hexagonal MnFeAl (P6<sub>3</sub>/mmc, #194) by r²SCAN → bulk modulus 136 GPa
monoclinic Ti<sub>4</sub>Mo<sub>2</sub>Au<sub>3</sub>C<sub>3</sub> (C2/c, #15) by r²SCAN → states at the Fermi level 0.46 per eV per atom
Ca2RhO4 (Cmmm) by r²SCAN + SOC → magnetic anisotropy constant 9.57 MJ/m³, magnetic anisotropy energy 5.9 meV per magnetic atom
rhombohedral K<sub>3</sub>Bi<sub>3</sub>SnS<sub>8</sub> (R-3m, #166) by r²SCAN+rVV10 → energy above hull 12 meV/atom, cohesive energy 3.42 eV/atom, density 4.45 g/cm³, formation energy with spin-orbit coupling -0.782 eV/atom
Fm-3m Au(111) on Fm-3m NdSe(100) by r²SCAN+rVV10 → work of separation 1.96 J/m², shortest distance across 2.87 Å, contact potential 2.77 eV
tetragonal MgNiRh<sub>2</sub>N (P4/mmm, #123) by r²SCAN → quadrupole coupling size (Ni) 27.4 MHz, highest NQR line (Ni) 13.7 MHz, field gradient Vzz (Rh) 5.84 ×10²¹ V/m², field gradient's asymmetry (Rh) 0.81, field gradient Vzz (N) -1.31 ×10²¹ V/m², field gradient's asymmetry (N) 0.00
tetragonal V<sub>3</sub>P (I-4, #82) by r²SCAN → mean Bader charge (V) 0.61 e, mean Bader charge (P) -1.83 e
tetragonal strontium zinc silicate (P-42<sub>1</sub>m, #113), at 300 K by r²SCAN → frequency below which heat is carried (50%) 47 cm-1, frequency below which heat is carried (90%) 160 cm-1